CaSnO3 (calcium tin oxide) (space group R-3, #148) / GGA-PBEsol / cell volume (hexagonal axes): 400.0 Å³ / number of formula units Z: 6
K (space group Fm-3m) / PBE+D3(BJ) / cell volume: 275.8 Å³ / number of atoms in the cell: 4 / volume per atom: 68.95 Å³
BaY2CuO5 (space group Immm) / SevenNet-0 (machine-learned potential) / volume of the unit cell: 253.2 Å³ / number of formula units Z: 2
Rh-In-Sn compound Rh2In2Sn (space group P-3m1, #164) / r²SCAN+SOC / conventional cell volume: 95.55 Å³ / number of atoms in the cell: 5
PtPd3Te4Se4 (space group Cm, #8) / r²SCAN+D3(BJ) / unit-cell volume: 527.3 Å³ / number of atoms in the cell: 24
Na6CS (space group R-3m, #166) / AM05 / cell volume (hexagonal axes): 478.0 Å³ / number of atoms in the cell: 24
RuNbN2 (ruthenium niobium nitride) (space group P4/mmm, #123) / revTPSS / volume of the conventional unit cell (Z = 1): 41.76 Å³ / volume per atom: 10.44 Å³
chalcopyrite NaPN2 (space group I-42d, #122) / r²SCAN / unit-cell volume (16 atoms): 171.7 Å³
ordered Ge0.25Si0.75C (space group R3m, #160) / optB88-vdW (remark: doubtful: it relaxed to a cell whose proportions differ from the given one's by over 8%) / volume of the unit cell (hexagonal axes, 24 atoms): 297.8 Å³ / volume per atom: 12.41 Å³
HfMo3S6Te2 (space group P3m1, #156) / HSE06+D3(BJ) / cell volume V (12 atoms): 228.7 Å³
NaRhH4 (sodium rhodium hydride) (space group Cmcm, #63) / r²SCAN / volume of the conventional unit cell (Z = 4): 215.0 Å³
Ca6Mg3SiSb2N2 (space group P-3m1) / r²SCAN+rVV10 / conventional cell volume: 306.5 Å³ / number of formula units Z: 1 / volume per atom: 21.89 Å³
Hg3HfSe2Br6 (space group P21/c, #14) / GGA-PBEsol / volume of the unit cell (24 atoms): 711.5 Å³
TiNbN2 (space group Fd-3m) / GGA-PBE / volume of the unit cell: 652.4 Å³ / number of atoms in the cell: 64 / volume per atom: 10.19 Å³
KNbTe2 (potassium niobium telluride) (space group P63/mmc, #194) / GGA-PBEsol / volume of the unit cell: 217.6 Å³ / number of atoms in the cell: 8
CuAuAl2S4 (space group I-4) / MACE-MPA-0+D3(BJ) (machine-learned potential) / unit cell volume: 310.4 Å³ / number of atoms in the cell: 16